We ran r²SCAN on ZrNi3Si2 (space group No. 12) and found that its crystallographic density Dx is 6.90 g/cm3, its E_hull (compound itself excluded from the hull) is -2 meV/atom, its cohesion energy is 5.59 eV/atom and its electronic density of states at the Fermi level N(EF) is 0.51 per eV per atom.
When Pt3Au2Ga8 (space group No. 65) is calculated with r²SCAN, the real part of the dielectric constant at a wavelength of 633 nm is -8.6 and the imaginary part of the dielectric constant at a wavelength of 633 nm is 23.
We ran r²SCAN on Mg2SnSiN4 (space group No. 121) and found that its ∂Eg/∂p is 39.2 meV/GPa, its calculated dE_g/d ln V is -6.43 eV, its calculated change in the smallest direct energy gap per unit volumetric strain is -6.85 eV and its K is 164 GPa.
When K2Ca2OsO6 (space group No. 12) is calculated with HSE06, the calculated Eg (direct) is 1.54 eV.
We ran r²SCAN on Sr3Cu2Ga4 (space group No. 12) and found that its crystallographic density Dx is 5.04 g/cm3.
When RbK3Ag2Bi2 (space group Pm) is calculated with r²SCAN shifted to the HSE06 gap + spin-orbit coupling, the calculated E_onset − Eg is 0.35 eV, the direct absorption edge (α = 10 μm⁻¹) is 1.80 eV, the α at 589 nm (direct transitions only) is 29 per μm and the ideal solar cell efficiency for a 0.5 μm thick absorber with direct absorption only is 23.0 %.
When Co4Fe3Ni (space group P-4m2) is calculated with PBEsol (remark: doubtful), the mean density of states in a window of roughly ±0.2 eV centred on EF is 1.041 states/eV per atom, the spin polarisation of the electronic states near the Fermi level is -54.72 % and the highest spin magnetic moment among all atomic sites is 2.558 μ_B.
When CdPbC4N4S4 (space group No. 5) is calculated with optB88-vdW (remark: doubtful), the orientationally averaged effective hole mass (harmonic average) is 5.012 mₑ.
When TaRuAl (space group Imma) is calculated with PBEsol, the lowest zone-centre optic mode frequency (negative when imaginary) is -80.20 1/cm.
We ran r²SCAN+rVV10 on Ag2TaBr8 (space group No. 10) and found that its D(EF) is 0.14 per eV per atom.
We ran r²SCAN on cubic potassium metaantimonate and found that its energy above the convex hull is 0.0 meV/atom, its cohesion energy is 4.17 eV/atom, its crystallographic density Dx is 4.68 g/cm3 and its energy of formation including the spin-orbit interaction is -1.778 eV/atom.
We ran HSE06 on Ge2Sn5Si (space group No. 35) (biaxially strained by +3% in the (001) plane) and found that its calculated bandgap energy is 0.00 eV.
When Ra2YBiO6 (space group No. 12) is calculated with r²SCAN (remark: doubtful), the static dielectric constant κ is 23.9.
When Co4Ge3Sb6Se3 (space group No. 148) is calculated with r²SCAN, the G-modulus is 52 GPa and the modulus of elasticity in tension is 130 GPa.
We ran r²SCAN on Au4In3Sb3 (space group P3m1) and found that its real part of the dielectric constant at a wavelength of 633 nm is -17 and its imaginary part of the dielectric constant at a wavelength of 633 nm is 25.
When Zn2GaF8 (space group No. 2) is calculated with r²SCAN+rVV10, the normalized volume derivative of the magnetic moment, (V/M)(dM/dV) is 0.01 and the K is 36.8 GPa.
When alpha-Bi2SeO5 (+0.8% [001] uniaxial strain) is calculated with r²SCAN+D3(BJ), the maximum distance from Bi to its first-shell neighbors is 2.256 Å and the mean strain normal to the load axis is -0.245 %.
We ran r²SCAN+U+rVV10 on cubic thallium manganese chloride and found that its Pugh's ratio B/G is 2.03, its longitudinal elastic wave velocity (vl) is 3.75 km s⁻¹, its transverse wave speed cT is 2.04 km s⁻¹, its average acoustic velocity is 2.28 km s⁻¹, its Debye temperature (ΘD) is 233 K and its κL,min is 0.51 W/(m·K).
When P (phosphorus) (space group No. 164) is calculated with r²SCAN + spin-orbit coupling (remark: The undoped crystal's own electrons and holes change the coefficient by 10 μV/K or more up to 10¹⁹ per cm³ at 600 K and up to 10²⁰ at 900 K, and the second set's often at heavier doping and lower temperature too. Those values, of which some even have their sign reversed, hang on the gap, and on giving electrons and holes the same relaxation time. r2SCAN usually makes a gap too narrow. HSE06 gives these bands a gap of 0.81 eV), the number density of carriers of each sign without doping at 300 K is 5.2e+16 per cm³, the number density of carriers of each sign without doping at 600 K is 4.2e+18 per cm³ and the number density of carriers of each sign without doping at 900 K is 2.4e+19 per cm³.
We ran r²SCAN on ZrRuSi (space group No. 189) (remark: has imaginary modes; without LO-TO splitting) and found that its ω_max(Γ) is 385 1/cm.
We ran r²SCAN+rVV10 on Ag2BeO4 (space group P4/nmm) and found that its crystallographic density Dx is 5.83 g/cm3, its E_hull (compound itself excluded from the hull) is 103 meV/atom and its cohesion energy is 3.97 eV/atom.
We ran HSE06 + spin-orbit coupling on electrons in delafossite CuGaO2 (space group R-3m) and found that its highest power factor normalised by the relaxation time at 300 K is 2.9 ×10¹⁰ W/(m K² s), its highest power factor normalised by the relaxation time at 600 K is 8.1 ×10¹⁰ W/(m K² s) and its highest power factor normalised by the relaxation time at 900 K is 15 ×10¹⁰ W/(m K² s).
We ran r²SCAN on hexagonal gadolinium hydroxide and found that its F_vib(50 K) is 161 meV/atom, its F_vib(100 K) is 160 meV/atom, its F_vib(200 K) is 153 meV/atom, its F_vib(298 K) is 140 meV/atom, its F_vib(600 K) is 69 meV/atom and its F_vib(1000 K) is -72 meV/atom.
We ran r²SCAN+rVV10 on HgSe (mercury selenide) (space group No. 15) and found that its formation energy per atom is -0.22 eV/atom. In the lab, HgSe (cubic, F-43m) shows a formation enthalpy of -59 kJ/mol.
When Mg3In2GaAs3Se3 (space group No. 25) is calculated with HSE06, the magnetic moment is 0.00 μB/atom.
We ran r²SCAN+rVV10 with HSE06 band edges on the cubic InP(111)A/zinc-blende AlSb(111)B interface, lattice match 3 (remark: not checked against measurements) and found that its valence-band edge of InP above that of AlSb is -0.60 eV and its conduction-band edge of InP above that of AlSb is -0.77 eV.
We ran r²SCAN on Zr6ZnGa5 (space group No. 71) and found that its EFG Vzz (Zn) is -5.10 ×10²¹ V/m², its asymmetry parameter η of the Zn EFG tensor is 0.04, its magnitude of the Zn quadrupole coupling constant is 15.1 MHz and its maximum zinc nuclear quadrupole resonance (NQR) frequency is 4.52 MHz.
When trigonal PtSe2(0001) with a bcc W(100) overlayer is calculated with r²SCAN+rVV10, the work of separation per unit area is 2.69 J/m², the shortest interfacial contact distance is 2.55 Å and the contact potential difference Φ(W) − Φ(PtSe2) is -0.53 eV.
We ran r²SCAN+rVV10 on PdNpI6 (space group No. 12) and found that its magnetic moment is 0.00 μB/atom.
When Sb6S4Te5 (space group No. 12) is calculated with rev-vdW-DF2, the orientationally averaged effective hole mass (harmonic average) is 0.517 mₑ.
We ran r²SCAN on O 1s in Bi2TeO6 (space group No. 64) (reference: IrO2, in space group 136) and found that its binding energy below the valence band edge is 528.31 eV, its shift in binding energy is -1.69 eV, its initial-state term of the binding energy shift ΔEB is -2.84 eV and its core-hole screening contribution to the binding energy shift is 1.15 eV.
When Mg11BeSnSi11As24 (space group P1) is calculated with r²SCANh, the formation energy per atom is -0.41 eV/atom.